Calculated properties

In experiments on BaMoO4 (I41/a), the optical gap is 4.3 eV (scheelite, powder, solid-state synthesis at 900 C, crystallite size 154 nm, UV-Vis absorption). With B3LYP, we obtain for scheelite-type BaMoO4 in I41/a (on the r2SCAN structure) a computed least direct gap of 5.91 eV.

With r2SCAN meta-GGA, we obtain for rhombohedral Ni3PtGa4 in R3 a colour CIELAB (L*) of 79, a colour CIELAB (a*) of -1, a colour CIELAB (b*) of 6 and a colour CIELAB (C*) of 6.

With r2SCAN meta-GGA, we obtain for tetragonal ScMgAg in I4mm an interband ε2 (3 eV) of 7.7 and an interband ε2 (5 eV) of 6.5.

With r2SCAN meta-GGA, we obtain for trigonal Sn5Ge4 in P-3 a net magnetic moment of 0.00 μB per atom.